Calculated properties

Formula  Space group  Functional  Bulk elastic modulus [GPa]
AgIn3Se5  P1  r²SCAN+rVV10  35
BiMgGaS4  Imma  r2SCAN  73
NdScO3  Pnma  vdW-DF3-opt2  170
AgAlSe2O8  C2/m  PBEsol  43
ordered Cs0.75K0.25H  Pm-3m  HSE06  10
LaZnIn  P6_3/mmc  r2SCAN  59
Rb4Au2O  I4/mmm  r2SCAN  14
o-CsCu5S3  -  r2SCAN  41